| Formula | Symmetry | Theory | Remark | Net magnetic moment [μB/formula unit] |
|---|---|---|---|---|
| FeAl2O4 | Fd-3m | r²SCAN+D3 | D3 may have made this false; in its own antiferromagnetic order | 0.00 |
| Pt3CuAg2 | No. 162 | r2SCAN meta-GGA | - | 0.00 |
| YSbSe3 | No. 62 | r2SCAN meta-GGA | - | 0.00 |
| CaMg2P2 | No. 164 | HSE06 hybrid DFT | - | 0.00 |
| VSnO4 | No. 65 | PBE0 | - | 1.00 |
| Sc4Mn5RuSn2 | No. 12 | r2SCAN meta-GGA | another spin order may be lower | 17.0 |
| Sc5Co4Fe | No. 123 | DFT-LDA | another spin order may be lower | 1.62 |
| Lu2TiAlO6 | No. 87 | revPBE | another spin order may be lower | 0.93 |
| Pb2TiRuO6 | No. 225 | DFT (PBE) | another spin order may be lower | 2.00 |
| Cs2Tl7I9 | No. 69 | DFT (PBE) | - | 0.00 |
| ScGaSb2 | No. 10 | r²SCAN+rVV10 | - | 0.00 |
| Cs2Ni2As2O7 | No. 44 | r2SCAN meta-GGA | - | 0.00 |
| Be6W5O20(O2)2 | No. 81 | r2SCAN meta-GGA | - | 2.00 |
| TbMgNi4H4 | No. 31 | r2SCAN meta-GGA | 4f moments left out | 0.00 |
| B2 YIr | Pm-3m | r²SCAN+D3 | in its own antiferromagnetic order | 0.00 |
| WSeS | R3m | DFT (PBE) | - | 0.00 |
| K8HfNb7O24 | No. 160 | r2SCAN meta-GGA | the magnetic order is undecided | 0.96 |
| CdPt3O4 | No. 223 | r2SCAN meta-GGA | - | 0.00 |
| Cs2Mo3O9(SeO3) | No. 173 | r2SCAN meta-GGA | - | 0.00 |
| MgV5O12 | No. 1 | r²SCAN+U | - | 3.00 |
| V6Co8Ni8Ge7 | No. 225 | DFT (PBE) | another spin order may be lower | 3.86 |
| La2Al | I4/mcm | r2SCAN meta-GGA | - | 0.00 |
| V3Cr5C4O4 | No. 8 | r2SCAN meta-GGA | doubtful: the cells may be in different spin or electronic states, so their differences needn't come from the stated change; another spin order may be lower | 10.16 |
| SrBiO2Br | No. 65 | r²SCAN+rVV10 | - | 0.00 |
| Na4TaO4Cl | No. 12 | DFT (PBE) | - | 0.00 |
| Pb2RuFeO6 | Fm-3m | DFT (PBE) | not the ground state; doubtful | 6.73 |
| Mn2NiAuSb2 | I-42d | r2SCAN meta-GGA | - | 9.01 |
| InSbSe3 | No. 62 | HSE06+D3 | - | 0.00 |
| AlSiTe3 | P-31m | r²SCAN+rVV10 | - | 0.00 |
| La3FeGaS7 | No. 173 | r2SCAN meta-GGA | - | 0.00 |
| LiB2N2 | Immm | r2SCAN meta-GGA | - | 0.00 |
| FeCo2PdNi4 | No. 115 | RPBE | another spin order may be lower | 9.13 |